Simulation summary

tetragonal La2FeAlO6 in P4/mmm by GGA-PBE → unit-cell volume 111.3 Å³, number of formula units Z 1
triclinic NaTl2CoF6 in P-1 by PBE+U → unit-cell volume (Z = 2) 315.2 Å³
monoclinic YMoN3 in C2/c by HSE06 hybrid DFT → unit-cell volume 600.0 Å³, number of atoms in the cell 40
Co2Ti2SiGe in P-6m2 by GGA-PBEsol → unit cell volume 78.97 Å³, number of atoms in the cell 6